Simulation summary

Compound & Space group & Case & Functional & Remark & Result \\
\hline
monoclinic CrNaP₂S₇ & No. 5 & - & r2SCAN meta-GGA & - & volume per atom 23.7 Å3/atom \\
orthorhombic Ba₇GeN₆ & No. 60 & - & r2SCAN meta-GGA & - & average Bader volume per Ba atom 26.2 Å³; average Bader volume per Ge atom 10.1 Å³; average Bader volume per N atom 19.1 Å³ \\
cubic Ni₄CoZr & No. 216 & - & r2SCAN meta-GGA & - & volume per atom 12.4 Å3/atom \\
tetragonal Cu₄KS₃ & No. 123 & - & r2SCAN meta-GGA & - & 3p orbital population per K atom (occupied states) 6.0; normalized first moment of the occupied K 3p projected density of states about EF -14.32 eV; 3d orbital population per Cu atom (occupied states) 9.7; normalized first moment of the occupied Cu 3d projected density of states about EF -2.35 eV; 3p orbital population per S atom (occupied states) 5.0; normalized first moment of the occupied S 3p projected density of states about EF -4.07 eV \\
rhombohedral Fe₉Mg₃O₁₅N & No. 160 & - & r2SCAN meta-GGA & - & B0 180 GPa \\
tetragonal Al₂PtRhNi₂Ti₂ & No. 115 & - & r2SCAN meta-GGA & - & orbital-resolved DOS at EF for Ti 3d (eV⁻¹ per Ti atom) 0.47; orbital-resolved DOS at EF for Ni 3d (eV⁻¹ per Ni atom) 0.47; orbital-resolved DOS at EF for Rh 4d (eV⁻¹ per Rh atom) 0.29; orbital-resolved DOS at EF for Pt 5d (eV⁻¹ per Pt atom) 0.16; orbital-resolved DOS at EF for Al 3p (eV⁻¹ per Al atom) 0.16 \\
orthorhombic AlBiSr₂S₅ & No. 36 & - & r2SCAN meta-GGA & - & B0 48 GPa \\
YTlSTe & R3m & - & GGA-PBEsol & without LO-TO splitting & highest Γ-point phonon frequency 215 cm-1 \\
orthorhombic CeLaSe₃ & No. 62 & - & r2SCAN+rVV10 & - & magnetization M 0.00 μB/atom \\
triclinic In₂Zn₃O₆ & No. 1 & - & r2SCAN meta-GGA & - & shear modulus 46 GPa; E-modulus 124 GPa \\
costibite cobalt sulfoantimonide & No. 31 & - & r2SCAN with spin–orbit coupling & The undoped crystal's own electrons and holes change the coefficient by 10 μV/K or more up to 10²⁰ per cm³ at 300 K, up to 10²⁰ at 600 K and up to 10²⁰ at 900 K, and the second set's often at heavier doping and lower temperature too. Those values, of which some even have their sign reversed, hang on the overlap, and on giving electrons and holes the same relaxation time. r2SCAN can close a real gap. HSE06 gives these bands a gap of 0.58 eV & intrinsic thermopower at 300 K 21 uV/K; intrinsic thermopower at 600 K 8 uV/K; intrinsic thermopower at 900 K -8 uV/K \\
cubic MnPb₂TeO₆ & No. 225 & on the lattice of Ba2MnTeO6 & HSE06 hybrid DFT & without LO-TO splitting & highest Γ-point phonon frequency 720 cm-1 \\